Computed values

At the PBE level, AlB2-type titanium diboride shows a unit-cell volume of 25.70 Å³ and a number of atoms in the cell of 3.
At the r2SCAN+rVV10 level, K3Hg8In3 (space group Immm) shows a cell volume V (28 atoms) of 774.8 Å³.
At the PBEsol level, rhombohedral CoAg2Ru2 (space group R3m, #160) shows a unit-cell volume (hexagonal axes, Z = 3) of 211.2 Å³.
According to r2SCAN+rVV10, triclinic C17H15ClO2S (space group P-1, #2) has a volume of the conventional unit cell of 725.8 Å³ and a number of formula units Z of 2.
At the PET-OMat-S (machine-learned potential) level, monoclinic SnCoNa2O4 (space group C2/m, #12) shows a unit cell volume (Z = 2) of 189.0 Å³.
According to r2SCAN, orthorhombic BiLaO3 (space group Pnma, #62) has a unit-cell volume of 344.0 Å³ and a number of formula units Z of 4.
According to r2SCAN, monoclinic lanthanum metaborate (space group C2/c, #15) has a unit-cell volume (40 atoms) of 422.0 Å³ and a volume per atom of 10.55 Å³.
According to PBE, monoclinic RuNa3O4 (space group P2/c, #13) has a unit-cell volume of 193.6 Å³, a number of atoms in the cell of 16 and a volume per atom of 12.10 Å³.